Computed values

Q: What does r²SCAN give for RaSi2O2N2 (Pbcn)?
A: The average QTAIM atomic volume of Ra is 25.9 Å^3, the average QTAIM atomic volume of Si is 3.1 Å^3, the average QTAIM atomic volume of O is 15.8 Å^3 and the average QTAIM atomic volume of N is 16.3 Å^3.

Q: What does r²SCAN give for Mg7Al (P-6m2)?
A: The average QTAIM atomic volume of Mg is 12.1 Å^3 and the average QTAIM atomic volume of Al is 53.3 Å^3.

Task: estimate the r2SCAN+rVV10 result for C10H5ClF2N2OS (P-1).
Answer: average QTAIM atomic volume of F 15.4 Å^3

Q: What does r2SCAN+rVV10 give for Sn2SiF8 (C2/m)?
A: The average QTAIM atomic volume of Sn is 22.6 Å^3, the average QTAIM atomic volume of Si is 2.3 Å^3 and the average QTAIM atomic volume of F is 14.7 Å^3.